DFT results

## LuPtHg (space group P63/mmc)
r²SCAN results
unit cell volume: 123.5 Å³
number of formula units Z: 2

## SiGe3 (space group P3m1)
GGA-PBE results
unit cell volume: 184.5 Å³
number of formula units Z: 2

## CdInAlTe4 (space group I-4)
r2SCAN+rVV10 results
unit cell volume: 471.7 Å³
number of atoms in the cell: 14

## LiCaSb (space group Pnma)
GGA-PBE results
unit cell volume (12 atoms): 296.9 Å³

## BeCu2GeS4 (space group I-4)
HSE results
unit cell volume: 276.9 Å³
number of formula units Z: 2

## hexachlorobenzene (C6Cl6)
rVV10 results
unit cell volume: 430.5 Å³
number of formula units Z: 2

## frohbergite (iron ditelluride)
PET-MAD-S 1.6 (machine-learned potential) results
unit cell volume (Z = 2): 127.1 Å³

## A15 Nb3Bi
r²SCAN results
unit cell volume (Z = 2): 153.2 Å³

## Mo4Ru6CoNi (space group Cm)
PET-OMAD-S (machine-learned potential) results
unit cell volume (Z = 2): 324.5 Å³

## ZnCdSn2O6 (space group R32)
r²SCAN results
unit cell volume (hexagonal axes): 358.5 Å³
number of formula units Z: 3
volume per atom: 11.95 Å³

## CdSnGeO2Br2 (space group Cm)
r2SCAN+rVV10 results
unit cell volume: 302.7 Å³
number of formula units Z: 2
volume per atom: 21.62 Å³

## AlB2-type yttrium disilicide
rSCAN results
unit cell volume (3 atoms): 57.08 Å³
volume per atom: 19.03 Å³

## AgLi2InF6 (space group R3)
SevenNet-0 (machine-learned potential) results
unit cell volume (hexagonal axes): 396.4 Å³
number of atoms in the cell: 30

## ZnSn2CuO4 (space group P4mm)
SevenNet-l3i5 (machine-learned potential) results
unit cell volume (Z = 1): 129.8 Å³

## V2MoB6 (space group P6/mmm)
r²SCAN results
unit cell volume (Z = 1): 72.90 Å³
volume per atom: 8.100 Å³

## CaSn2Te3 (space group Immm)
r²SCAN results
unit cell volume (12 atoms): 392.6 Å³

## C10H9BrN2O (space group P-1)
r2SCAN+D3(BJ) results
unit cell volume (46 atoms): 462.9 Å³
volume per atom: 10.06 Å³

## SnMg2S3 (space group P3m1)
vdW-DF results
unit cell volume: 166.2 Å³
number of atoms in the cell: 6

## HfSiCSn (space group P3m1)
DFT-LDA results
unit cell volume: 137.5 Å³
number of formula units Z: 2

## CeNd2TiO7 (space group Cmc21)
r²SCAN results
unit cell volume (Z = 4): 601.5 Å³
volume per atom: 13.67 Å³

## Ta7Pd (space group Pm-3)
HSE results
unit cell volume: 141.9 Å³
number of atoms in the cell: 8

## SrCu2Ga (space group C2/m)
r2SCAN+SOC results
unit cell volume (Z = 2): 165.6 Å³
volume per atom: 20.70 Å³

## Ni5Sb (space group Cmmm)
GGA-PBEsol results
unit cell volume: 140.6 Å³
number of atoms in the cell: 12

## SrAgTeF (space group P4/nmm)
r²SCAN results
unit cell volume (8 atoms): 182.1 Å³